- EuCr₂SiB₅ (Imm2, no. 44): GGA-PBE unit cell volume 185.9 Å³, number of formula units Z 2, volume per atom 10.33 Å³
- Gd₂SnS₅ (Pbam, no. 55): r2SCAN+rVV10 volume of the unit cell 335.2 Å³, number of formula units Z 2
- TaNbSe₅ (P4/nmm, no. 129): GGA-PBEsol unit cell volume 399.4 Å³, number of formula units Z 2, volume per atom 28.53 Å³
- ZrPtSi (P6₃mc, no. 186): GGA-PBEsol unit cell volume (Z = 2) 100.9 Å³
- iridium monosilicide (Pm3̄m, no. 221): MACE-MPA-0 (machine-learned potential) cell volume V 26.55 Å³, number of atoms in the cell 2
- Ca₂Fe₃O₈ (P1̄, no. 2): r2SCAN+U conventional cell volume (13 atoms) 154.2 Å³
- lithium fluoride (Pm3̄m, no. 221): GGA-PBEsol cell volume (Z = 1) 15.96 Å³
- Cd₂ZnSe₃ (P3m1, no. 156): GGA-PBEsol unit-cell volume (12 atoms) 315.0 Å³, volume per atom 26.25 Å³
- Cs₂RbTlF₄ (P2/m, no. 10): GGA-PBEsol unit cell volume (8 atoms) 191.0 Å³
- WZrS₄ (Cmm2, no. 35): vdW-DF3-opt1 volume of the unit cell 237.2 Å³, number of formula units Z 2
- TaVCu (Cmmm, no. 65): BEEF-vdW unit cell volume 177.6 Å³, number of atoms in the cell 12
- α-tin (Fd3̄m, no. 227): MACE-MPA-0 (machine-learned potential) volume of the conventional unit cell 286.4 Å³, number of atoms in the cell 8